{"compound": "Tl₂TeBr₆", "space_group": "Fm3̄m, no. 225", "method": "GGA-PBE", "net moment per formula unit [μB]": 0.00}
{"compound": "EuTl₂", "space_group": "P6₃/mmc, no. 194", "method": "LAK", "remark": "other calculations of this phase find no net moment", "net moment per formula unit [μB]": 7.05}
{"compound": "HfZrZnN", "space_group": "Cmcm, no. 63", "method": "r²SCAN", "net moment per formula unit [μB]": 0.00}
{"compound": "Mg₃TeO₆", "space_group": "R3̄, no. 148", "method": "r²SCAN", "net moment per formula unit [μB]": 0.00}
{"compound": "Co₂Ge", "space_group": "Pnma, no. 62", "method": "r²SCAN", "net moment per formula unit [μB]": 1.70}
{"compound": "GeSeF₂", "space_group": "I4̄m2, no. 119", "method": "r²SCAN+D4", "net moment per formula unit [μB]": 0.00}
{"compound": "Hf₂V₂C₃As", "space_group": "P6₃/mmc, no. 194", "method": "GGA-PBEsol", "net moment per formula unit [μB]": 0.00}
{"compound": "orthorhombic PdS₂", "method": "r²SCAN", "net moment per formula unit [μB]": 0.00}
{"compound": "RhIn2", "space_group": "Fm-3m", "method": "r²SCAN", "net moment per formula unit [μB]": 0.00}
{"compound": "CuAlSiTe₄", "space_group": "Pc, no. 7", "method": "r²SCAN+rVV10", "net moment per formula unit [μB]": 0.00}
{"compound": "NaScZr₂B₅", "space_group": "P3̄m1, no. 164", "method": "r²SCAN", "net moment per formula unit [μB]": 0.00}
{"compound": "GaAlO₃", "space_group": "I4̄m2, no. 119", "method": "r²SCAN", "net moment per formula unit [μB]": 0.00}
{"compound": "Mg₂ZrO₄", "space_group": "P4₁22, no. 91", "method": "HSE", "net moment per formula unit [μB]": 0.00}
{"compound": "MnSc2S2Se2", "space_group": "P1", "method": "PBEsol+SOC", "remark": "another spin order may be lower", "net moment per formula unit [μB]": 5.00}
{"compound": "ScInS₃", "space_group": "Fddd, no. 70", "method": "r²SCANh", "net moment per formula unit [μB]": 0.00}
{"compound": "CsBrCl₄", "space_group": "C2/m, no. 12", "method": "r²SCAN", "net moment per formula unit [μB]": 0.00}